Q: What does hybrid DFT (HSE06) give for SnS<sub>2</sub> (tin disulfide) (space group Ibam, orthorhombic)?
A: The calculated band-gap energy is 3.03 eV.
As measured, SnS2 (berndtite, P-3m1) has a band gap of 2.1 eV.

Task: estimate the r²SCAN+U result for K2Cu3P4O12F4 (space group P21/c).
Answer: calculated band-gap energy 2.21 eV

Q: What does hybrid DFT (HSE06) give for 27R-silicon carbide (space group R3m, rhombohedral) (ε_[1-100] = -3%, uniaxial)?
A: The calculated band-gap energy is 2.49 eV.
Measurements on unstrained SiC (phase not stated) find a band gap of 3.0 eV (298 K).

Q: What does hybrid DFT (HSE06) give for BaMnV2O8 (space group P-3)?
A: The calculated band-gap energy is 3.67 eV.